Simulation summary

## tetragonal InZn$_{2}$Ca$_{3}$ [P4/mmm]
r²SCAN results
absorption of a small sphere in water (400 to 700 nm): 28 μm²/μm³
absorption of a small sphere in water (700 to 1350 nm): 7.3 μm²/μm³

## tetragonal ZnAuNb [I4mm]
r²SCAN results
absorption of a small sphere in water (400 to 700 nm): 15 μm²/μm³
absorption of a small sphere in water (700 to 1350 nm): 5.3 μm²/μm³

## rhombohedral RhTa$_{2}$C [R$\bar{3}$m]
r²SCAN results
absorption of a small sphere in water (400 to 700 nm): 13 μm²/μm³
absorption of a small sphere in water (700 to 1350 nm): 4.6 μm²/μm³

## SrPd2Zn3 [Cmcm]
r²SCAN results
absorption of a small sphere in water (400 to 700 nm): 25 μm²/μm³
absorption of a small sphere in water (700 to 1350 nm): 4.7 μm²/μm³

## hexagonal Ir$_{6}$Ta$_{7}$B$_{8}$ [P6/m]
r²SCAN results
absorption of a small sphere in water (400 to 700 nm): 12 μm²/μm³
absorption of a small sphere in water (700 to 1350 nm): 3.2 μm²/μm³

## TiRuRhSn [F-43m]
r²SCAN results
absorption of a small sphere in water (400 to 700 nm): 6.4 μm²/μm³
absorption of a small sphere in water (700 to 1350 nm): 3.1 μm²/μm³

## tetragonal Pt$_{4}$Pd$_{4}$Mo [I4/mmm]
r²SCAN results
absorption of a small sphere in water (400 to 700 nm): 8.1 μm²/μm³
absorption of a small sphere in water (700 to 1350 nm): 2.4 μm²/μm³

## Ti3Ni12Si [P4/mmm]
r²SCAN results
absorption of a small sphere in water (400 to 700 nm): 8.8 μm²/μm³
absorption of a small sphere in water (700 to 1350 nm): 2.1 μm²/μm³